Computed values

crystal; symmetry; functional; Pugh ratio (K/G); longitudinal wave velocity [km s⁻¹]; sound velocity v_T (shear mode) [km s⁻¹]; v_m [km s⁻¹]; Θ_D [K]; lower limit of lattice thermal conductivity [W m-1 K-1]
WMo3Te4Se4; P3m1; r2SCAN+rVV10; 1.36; 3.39; 2.06; 2.28; 239; 0.52